DFT results

compound	symmetry	functional	result
YPdIn	Pnma	DFT-r2SCAN	conventional cell volume (12 atoms) 262.7 Å³; volume per atom 21.89 Å³
wurtzite lithium chloride	-	DFT-PBEsol	conventional cell volume 80.48 Å³; number of formula units Z 2
Ti2NbCl3	C2/m	r2SCAN+D4	conventional cell volume 470.6 Å³; number of atoms in the cell 24
trigonal ordered Cd0.25Zn0.75S	No. 156	PET-MAD-S 1.6 (machine-learned potential)	conventional cell volume 167.6 Å³; number of atoms in the cell 8; volume per atom 20.95 Å³
orthorhombic Ge4NiTi	No. 22	MACE-MPA-0 (machine-learned potential)	conventional cell volume 381.3 Å³; number of atoms in the cell 24
rhombohedral Au4LaPt	No. 160	DFT-r2SCAN	conventional cell volume (hexagonal axes) 358.4 Å³; number of atoms in the cell 18
orthorhombic CoHTi	No. 51	DFT-r2SCAN	conventional cell volume (6 atoms) 57.60 Å³
trigonal Au3Ba4Ra2Sb3	No. 164	r2SCAN+rVV10	conventional cell volume (Z = 1) 424.1 Å³
hexagonal magnesium fluoride	No. 194	DFT-PBE	conventional cell volume 623.9 Å³; number of formula units Z 6; volume per atom 34.66 Å³
CaPtP	P63/mmc	DFT (LDA)	conventional cell volume (Z = 2) 113.7 Å³; volume per atom 18.95 Å³
monoclinic CGe2O6	No. 5	DFT-r2SCAN	conventional cell volume 199.6 Å³; number of formula units Z 2; volume per atom 11.09 Å³
Al7GaP2As6	Pmm2	DFT-r2SCAN	conventional cell volume (16 atoms) 355.6 Å³; volume per atom 22.22 Å³
trigonal CsPd2Te3	No. 164	DFT-r2SCAN	conventional cell volume 413.6 Å³; number of atoms in the cell 12
trigonal cesium bismuth bromide	No. 164	SCAN	conventional cell volume 545.6 Å³; number of atoms in the cell 14; volume per atom 38.97 Å³
orthorhombic Ni4Si7Th4	No. 63	DFT-r2SCAN	conventional cell volume 1065 Å³; number of atoms in the cell 60
Li2BeO2	P-3m1	DFT-r2SCAN	conventional cell volume 34.85 Å³; number of formula units Z 1; volume per atom 6.970 Å³